Simulation summary

K2MnF4 (I4/mmm), (001) surface, ending in F over K, from the bulk band edges by HSE06 hybrid DFT => surface electron affinity χ 0.09 eV
GaCu₂LaSr₂O₇(3 1 0) slab (Ima2, no. 46), top layer Cu, then Ga, from the bulk band edges by HSE06 hybrid DFT => surface electron affinity χ 2.53 eV